First-principles data

Compound; Symmetry; Theory; Spin moment of Co [μB]
CoGa3; P42/mnm; r2SCANh; 0.00